Simulation summary

Crystal  Space group  Method  Polycrystalline P-wave velocity VP [km s⁻¹]  vt (polycrystal) [km s⁻¹]  Elastic Debye temperature [K]
AcBi  Fm-3m  r2SCAN, from the elastic constants  3.13  1.82  171